Simulation summary

- triclinic Mn2Fe3CrP6O24 (P1): r2SCAN+U Cr local moment 1.82 μB
- monoclinic NiCoRu2Ge4 (Cm), (010) slab, 7.5 Å thick film: vdW-DF-cx electron work function 4.61 eV
- orthorhombic HfAlCuS4 (Imma): r2SCAN with spin–orbit coupling (remark: The undoped crystal's own electrons and holes change the coefficient by 10 μV/K or more up to 10¹⁹ per cm³ at 600 K and up to 10²⁰ at 900 K, and the second set's often at heavier doping and lower temperature too. Those values, of which some even have their sign reversed, hang on the gap, and on giving electrons and holes the same relaxation time. r2SCAN usually makes a gap too narrow. HSE06 gives these bands a gap of 1.08 eV) undoped electrical conductivity over relaxation time along the c axis at room temperature 0.00073 ×10¹⁸ per Ω m s, undoped electrical conductivity over relaxation time along the c axis at 600 K 0.086 ×10¹⁸ per Ω m s, undoped electrical conductivity over relaxation time along the c axis at 900 K 0.51 ×10¹⁸ per Ω m s
- orthorhombic Al4Pd2Cu (Cmmm): DFT-r2SCAN DOS within ~0.2 eV of EF 0.258 states/eV per atom
- tetragonal zinc aluminum telluride (ZnAl2Te4) (I-4), Al-site Si (Si_{Al}), direct coordinates 0 0.5 0.25, Wyckoff symbol 2c: r2SCAN+rVV10 with HSE06 band edges number of unpaired electrons in the +1 charge state 0.00, number of unpaired electrons in the 0 charge state 1, number of unpaired electrons in the -1 charge state 0.00
- monoclinic SbSe2 (C2/m), (001) in-plane biaxial strain of +1%: PET-OMAD-S+D3(BJ) (machine-learned potential) cell volume per atom 24.5 Å3/atom
- orthorhombic Ga5Ag3Ba2 (Ibam): DFT-r2SCAN N_5d(EF) of Ba in states/(eV·Ba atom) 0.53, N_4d(EF) of Ag in states/(eV·Ag atom) 0.067, N_4s(EF) of Ga in states/(eV·Ga atom) 0.043, N_4p(EF) of Ga in states/(eV·Ga atom) 0.49
- monoclinic Zn6HgCdSe8 (Cm): DFT-r2SCAN electron band mass 0.10 m_0